DFT results

r2SCAN+rVV10 with HSE06 band edges gives cubic PbTiO₃(100)/GaAs(100), coincidence cell 2 a valence offset (film less substrate) of -1.87 eV and a conduction offset (film less substrate) of -0.465 eV. r2SCAN+rVV10 with HSE06 band edges predicts that NaHoS₂(0001)/InPO₄(010) (remark: 4f levels left out) has a valence offset (film less substrate) of 3.73 eV and a conduction offset (film less substrate) of 2.31 eV. r2SCAN+rVV10 with HSE06 band edges predicts that ZnTe(110)/cubic LaAlO₃(110) has a valence offset (film less substrate) of 2.54 eV and a conduction offset (film less substrate) of -0.29 eV. r2SCAN+rVV10 with HSE06 band edges gives LuNbO₄(010)/Na₂O(111) a valence offset (film less substrate) of -3.75 eV and a conduction offset (film less substrate) of -2.14 eV.